DFT results

Q: What does DFT (r2SCAN) give for InCu3Y2 (Fmmm, No. 69)?
A: The E_above_hull is 103 meV per atom, the crystal binding energy relative to isolated atoms is 4.00 eV atom⁻¹, the electronic density of states at the Fermi level N(E_F) is 0.73 per eV per atom, the Sommerfeld constant without mass enhancement is 10.26 mJ/(mol K²) and the density ρ is 6.62 g/cm^3.